Q: What does r²SCAN+rVV10 give for CuY<sub>2</sub>CsO<sub>4</sub> (P-6m2)?
A: The density is 5.45 g/cm3, the E<sub>compound</sub> − E<sub>competing</sub> phases is 67 meV/atom and the cohesion energy is 5.92 eV atom⁻¹.

Q: What does vdW-DF3-opt2 give for ordered SnSe<sub>0.5</sub>S<sub>0.5</sub> (Pmn2<sub>1</sub>)?
A: The density is 5.61 g/cm3.

Q: What does r²SCAN+D4 give for IrAuTe<sub>4</sub> (P-3m1)?
A: The density is 9.97 g/cm3, the E<sub>compound</sub> − E<sub>competing</sub> phases is 114 meV/atom and the DOS at E<sub>F</sub> is 0.63 per eV per atom.

Q: What does DFT (r2SCAN) give for Mo<sub>3</sub>ScB<sub>4</sub> (Amm2)?
A: The enthalpy of formation is -0.58 eV atom⁻¹.

Task: estimate the MACE-MPA-0+D3(BJ) (machine-learned potential) result for a 2D form of H<sub>5</sub>As<sub>3</sub>O<sub>10</sub> (P-1) (1 monolayer).
Answer: energy of cleavage 0.55 J m⁻²

Task: estimate the LAK result for D022 Al<sub>3</sub>V (I4/mmm) (remark: doubtful).
Answer: N(E) within ~0.2 eV of E<sub>F</sub> 0.148 states/eV per atom

Task: estimate the hybrid DFT (HSE06) result for CdCsP (Cmcm).
Answer: magnetic moment 0.00 μB/atom

Q: What does hybrid DFT (HSE06) give for Sn<sub>4</sub>CaLi<sub>4</sub>Te<sub>7</sub> (P2<sub>1</sub>/m)?
A: The theoretical band gap is 0.82 eV.

Task: estimate the DFT (LDA) result for ZnCdS2 (P-4m2).
Answer: polycrystalline shear wave velocity 2.333 km/s and Debye temperature derived from elastic moduli 281.9 K

Q: What does DFT (r2SCAN) give for Os<sub>2</sub>NbZr (Fm-3m)?
A: The magnetic moment is 0.00 μB/atom.

Task: estimate the DFT-PBEsol result for the (001) surface of Al<sub>12</sub>W (Im-3) (film thickness 7.5 Å).
Answer: mean nearest-neighbour distance 2.674 Å, film thickness (nucleus to nucleus) 6.306 Å and shortest interatomic distance 2.644 Å

As measured, Si0.5Ge0.5 (alloy, amorphous) has an optical gap of 1.43 eV (film, hydrogenated a-Si,Ge:H, about 50 at.% Ge, magnetron sputtered, Tauc plot).
Task: estimate the optB86b-vdW result for zinc-blende Si<sub>0.5</sub>Ge<sub>0.5</sub> (at p = 1 GPa).
Answer: theoretical band gap 0.58 eV

Q: What does r²SCAN+rVV10 give for Bi<sub>2</sub>In<sub>2</sub>Cs (I4/mmm)?
A: The highest Drude plasma frequency along any direction is 4.17 eV and the range of the plasma energy ħω_p over all directions (highest minus lowest) is 3.20 eV.

Task: estimate the DFT (r2SCAN) result for BaOsIr5P2 (P4/mmm).
Answer: theoretical band gap 0.00 eV

Task: estimate the DFT-PBE result for laurite (RuS<sub>2</sub>).
Answer: shear elastic modulus 122 GPa and Young's modulus E 297 GPa

Task: estimate the DFT (r2SCAN) result for Ti3HgH3 (Pm-3n).
Answer: magnetic moment 0.19 μB/atom